compound & space group & functional & result \\
\hline
Mg$_2$Rh$_3$Si & No. 65 & r2SCAN+SOC & volume of the unit cell (Z = 4) 330.6 Å³; volume per atom 13.78 Å³ \\
W$_4$MnSi$_2$ & No. 71 & r²SCAN & cell volume V 211.8 Å³; number of formula units Z 2 \\
BaSrY4O8 & F-43m & GAM & volume of the conventional unit cell 988.4 Å³; number of formula units Z 4; volume per atom 17.65 Å³ \\
Ba$_5$Ag$_4$In & No. 123 & r²SCAN & cell volume (Z = 1) 349.0 Å³; volume per atom 34.90 Å³ \\
tungsten ditelluride & No. 62 & r²SCAN & volume of the unit cell 334.3 Å³; number of atoms in the cell 12 \\
IrRh$_2$Pt & No. 119 & GGA-PBEsol & cell volume V (Z = 2) 111.9 Å³ \\
ZrGe2SiO8 & C2 & MACE-MPA-0 (machine-learned potential) & unit-cell volume (24 atoms) 433.3 Å³; volume per atom 18.05 Å³ \\
Ca$_2$Pd$_3$Au & No. 166 & r2SCAN+SOC & cell volume V (hexagonal axes) 347.3 Å³; number of atoms in the cell 18 \\
Bi3Sb5Te3Se9 & P21/m & r2SCAN+rVV10 & conventional cell volume (40 atoms) 1205 Å³ \\
NaLaW2O8 & I-4 & PET-OMat-S (machine-learned potential) & cell volume 345.5 Å³; number of formula units Z 2; volume per atom 14.39 Å³ \\
α-sodium metavanadate & - & r2SCAN0 & unit-cell volume (Z = 8) 545.6 Å³ \\
InAl$_2$GaO$_6$ & No. 146 & GGA-PBE & cell volume (hexagonal axes) 303.8 Å³; number of atoms in the cell 30 \\
Pr2Ag2ZnHgGa4 & C222 & GGA-PBEsol & cell volume V 397.0 Å³; number of formula units Z 2 \\
SrAg$_3$Ga & No. 107 & r2SCAN+SOC & conventional cell volume 226.6 Å³; number of formula units Z 2 \\
GeSi$_2$Te$_5$ & No. 14 & r2SCAN+rVV10 & unit-cell volume 2044 Å³; number of atoms in the cell 64 \\
Bi$_{12}$NiO$_{20}$ & No. 197 & r²SCAN & unit cell volume 1054 Å³; number of atoms in the cell 66 \\